Q: What does DFT (PBEsol) give for orthorhombic Mn4Pd3Ni in Fmmm (remark: doubtful: a reported test of magnetic order or of stability may not show what is said of it; another spin order may be lower)?
A: The magnetic moment is 17.38 μB/formula unit.

Q: What does r2SCAN+U+rVV10 give for orthorhombic PtTiSF6 in C222_1?
A: The magnetic moment is 0.00 μB/formula unit.

Task: estimate the r2SCAN+U result for orthorhombic CdMnO3 in Pnma (remark: the magnetic order is undecided).
Answer: magnetic moment 3.0 μB/formula unit

Q: What does DFT (r2SCAN) give for monoclinic Ba2Ru3O8 in C2/m?
A: The magnetic moment is 0.00 μB/formula unit.

Q: What does DFT (r2SCAN) give for monoclinic Cr3Se4 in C2/m?
A: The magnetic moment is 10.00 μB/formula unit.

Task: estimate the r2SCAN+U result for TlCrMo2O8 in Pnma.
Answer: magnetic moment 0.00 μB/formula unit

Q: What does DFT (PBEsol) give for tetragonal FeCoPdMn in I-4m2 (remark: another spin order may be lower)?
A: The magnetic moment is 0.58 μB/formula unit.

Q: What does PBEsol+U give for calcite-type FeBO3 in R-3c (remark: not the ground state)?
A: The magnetic moment is 5.0 μB/formula unit.

Task: estimate the r2SCAN+U result for monoclinic KNiRuO4 in P2_1/m (remark: the magnetic order is undecided).
Answer: magnetic moment 1.00 μB/formula unit

Q: What does DFT (PBEsol) give for orthorhombic Fe4Co in Fmmm?
A: The magnetic moment is 10.94 μB/formula unit.

Q: What does r2SCAN+rVV10 give for hexagonal cadmium selenide in P6_3/mmc?
A: The magnetic moment is 0.00 μB/formula unit.

Q: What does DFT (LDA) give for Ir2CoAl in P3m1 (remark: another spin order may be lower)?
A: The magnetic moment is 0.56 μB/formula unit.

Q: What does r2SCAN+rVV10 give for Cs3NaU2Se6 in C2/m?
A: The magnetic moment is 4.00 μB/formula unit.

Task: estimate the PBEsol+U result for MnGeF6 in P-1.
Answer: magnetic moment 0.00 μB/formula unit

Task: estimate the DFT (r2SCAN) result for monoclinic IrBi2 in P2_1/c.
Answer: magnetic moment 0.00 μB/formula unit

Q: What does r2SCAN+rVV10 give for rhombohedral aluminum carbide?
A: The magnetic moment is 0.00 μB/formula unit.